First-principles data

Pd14AgSe (Amm2) / r²SCAN / cell volume V (Z = 2) 490.6 Å³